Calculated properties

Formula	Space group	Method	Result
C<sub>26</sub>H<sub>10</sub>N<sub>4</sub>S<sub>4</sub>	P-1	r²SCAN+rVV10	nearest-neighbour C–H distance 1.08 Å; nearest-neighbour C–N distance 1.16 Å; minimum C–C interatomic distance 1.36 Å; nearest-neighbour C–S distance 1.72 Å
Sc<sub>4</sub>Ni<sub>2</sub>RuIn	R-3m	r²SCAN	nearest-neighbour Sc–Ru distance 2.64 Å; nearest-neighbour Sc–Ni distance 2.70 Å; nearest-neighbour Sc–In distance 2.91 Å
MgPtGa<sub>6</sub>	C2/m	r²SCAN	nearest-neighbour Pt–Ga distance 2.53 Å; minimum Ga–Ga interatomic distance 2.54 Å; nearest-neighbour Mg–Pt distance 2.78 Å
Cs<sub>2</sub>KPu<sub>3</sub>O<sub>12</sub>	R-3m	r²SCAN+U	nearest-neighbour Pu–O distance 1.79 Å; nearest-neighbour K–O distance 2.91 Å; nearest-neighbour Cs–O distance 3.08 Å
BaPbMgTe3	P21/m	r²SCAN+rVV10	nearest-neighbour Mg–Te distance 2.74 Å; nearest-neighbour Pb–Te distance 3.07 Å; nearest-neighbour Ba–Te distance 3.46 Å
La<sub>2</sub>CuMnO<sub>6</sub>	C2/m	r²SCAN+U	nearest-neighbour Mn–O distance 1.89 Å; nearest-neighbour Cu–O distance 1.97 Å; nearest-neighbour La–O distance 2.37 Å
Na<sub>2</sub>Cu<sub>5</sub>Si<sub>4</sub>O<sub>14</sub>	P-1	r²SCAN+U	nearest-neighbour Si–O distance 1.61 Å; nearest-neighbour Cu–O distance 1.87 Å; nearest-neighbour Na–O distance 2.30 Å
CsZnNpS3	Cmcm	r²SCAN+rVV10	nearest-neighbour Zn–S distance 2.30 Å; nearest-neighbour Np–S distance 2.81 Å; nearest-neighbour Cs–S distance 3.51 Å
MnPt<sub>3</sub>	P6<sub>3</sub>/mmc	r²SCAN	minimum Pt–Pt interatomic distance 2.74 Å; nearest-neighbour Mn–Pt distance 2.76 Å
Ba3Ag4In4	C2/m	r²SCAN	nearest-neighbour Ag–In distance 2.79 Å; nearest-neighbour Ba–Ag distance 3.39 Å
Ba<sub>4</sub>P	Fdd2	r²SCAN+rVV10	nearest-neighbour Ba–P distance 3.12 Å
W<sub>7</sub>Cr	R-3m	r²SCAN	nearest-neighbour W–Cr distance 2.68 Å
MnNi<sub>2</sub>ZnN	P4/mmm	r²SCAN	nearest-neighbour Mn–N distance 1.90 Å; nearest-neighbour Ni–N distance 1.90 Å; nearest-neighbour Ni–Zn distance 2.69 Å
RuCuZn<sub>2</sub>	Fm-3m	r²SCAN	nearest-neighbour Cu–Zn distance 2.56 Å; nearest-neighbour Ru–Zn distance 2.56 Å
MnCl4	P2/c	r²SCAN+U+rVV10	nearest-neighbour Mn–Cl distance 2.18 Å
Pt<sub>2</sub>ZrGe	Cmcm	r²SCAN	nearest-neighbour Pt–Ge distance 2.50 Å; nearest-neighbour Zr–Ge distance 2.82 Å
KTlSr<sub>2</sub>Cl<sub>6</sub>	R3	r²SCAN+rVV10	nearest-neighbour Sr–Cl distance 2.85 Å; nearest-neighbour K–Cl distance 3.10 Å; nearest-neighbour Tl–Cl distance 3.17 Å
Ba<sub>4</sub>SrCa<sub>5</sub>	P4/mmm	r²SCAN	nearest-neighbour Sr–Ca distance 4.01 Å; nearest-neighbour Ba–Ca distance 4.13 Å
Ba4SrAu2O8	I4/mmm	r²SCAN	nearest-neighbour Au–O distance 2.05 Å; nearest-neighbour Ba–O distance 2.70 Å; nearest-neighbour Sr–O distance 2.76 Å
La<sub>2</sub>AgF<sub>8</sub>	C2/m	r²SCAN	nearest-neighbour Ag–F distance 2.09 Å; nearest-neighbour La–F distance 2.35 Å
YNb<sub>2</sub>Co<sub>2</sub>	I4/mmm	r²SCAN	minimum Co–Co interatomic distance 2.40 Å; nearest-neighbour Nb–Co distance 2.47 Å; nearest-neighbour Y–Nb distance 3.24 Å
Rb<sub>2</sub>HgB<sub>9</sub>Se<sub>9</sub>	P-1	r²SCAN	minimum B–B interatomic distance 1.76 Å; nearest-neighbour B–Se distance 1.92 Å; nearest-neighbour Hg–Se distance 2.56 Å; nearest-neighbour Rb–Se distance 3.46 Å
Eu<sub>4</sub>NiTi<sub>3</sub>O<sub>12</sub>	P-1	r²SCAN+U	nearest-neighbour Ti–O distance 1.91 Å; nearest-neighbour Ni–O distance 2.05 Å; nearest-neighbour Eu–O distance 2.37 Å
Fr<sub>4</sub>MnSb<sub>2</sub>Cl<sub>12</sub>	R-3m	r²SCAN+U+rVV10	nearest-neighbour Sb–Cl distance 2.49 Å; nearest-neighbour Mn–Cl distance 2.52 Å; nearest-neighbour Fr–Cl distance 3.69 Å
FePd	Pmma	r²SCAN	nearest-neighbour Fe–Pd distance 2.66 Å
CeCd(AsO<sub>4</sub>)<sub>2</sub>	I-4m2	r²SCAN	nearest-neighbour As–O distance 1.69 Å; nearest-neighbour Ce–O distance 2.30 Å; nearest-neighbour Cd–O distance 2.33 Å
HfCu<sub>4</sub>Ag	F-43m	r²SCAN	minimum Cu–Cu interatomic distance 2.43 Å; nearest-neighbour Cu–Ag distance 2.86 Å; nearest-neighbour Hf–Cu distance 2.86 Å
YTiFe<sub>11</sub>C	Imm2	r²SCAN	nearest-neighbour Fe–C distance 1.90 Å; nearest-neighbour Ti–Fe distance 2.39 Å; minimum Fe–Fe interatomic distance 2.43 Å; nearest-neighbour Y–C distance 2.44 Å
Cu<sub>2</sub>Cr<sub>3</sub>TiSe<sub>8</sub>	R-3m	r²SCAN	nearest-neighbour Cu–Se distance 2.36 Å; nearest-neighbour Cr–Se distance 2.53 Å; nearest-neighbour Ti–Se distance 2.56 Å
AuPuI<sub>6</sub>	P-1	r²SCAN+rVV10	nearest-neighbour Au–I distance 2.65 Å; nearest-neighbour Pu–I distance 3.14 Å
YGaO<sub>3</sub>	P6<sub>3</sub>/mmc	r²SCAN	nearest-neighbour Ga–O distance 1.88 Å; nearest-neighbour Y–O distance 2.27 Å
Pa<sub>2</sub>S<sub>3</sub>	Pnma	r²SCAN	nearest-neighbour Pa–S distance 2.77 Å